Simulation summary

Calculations on rhombohedral FrLaS2 (R-3m) with r2SCAN+rVV10 yield an electron effective mass in the ab plane of 0.54 m_0 and an electron effective mass along c of 0.60 m_0.